First-principles data

According to r²SCAN+rVV10, orthorhombic Sr2Ta2O7 (Cmc2_1) has a cell volume (Z = 4) of 607.2 Å³. According to hybrid DFT (HSE06), trigonal BaSrIrZn6 (P3m1) has a unit cell volume (9 atoms) of 195.8 Å³. According to DFT (r2SCAN), trigonal BeZnAl6As8 (P3m1) has a unit-cell volume of 353.3 Å³, a number of formula units Z of 1 and a volume per atom of 22.08 Å³. At the DFT-PBEsol level, trigonal Ba3SrNb2O9 (P-3m1) shows a unit-cell volume (15 atoms) of 232.3 Å³ and a volume per atom of 15.49 Å³.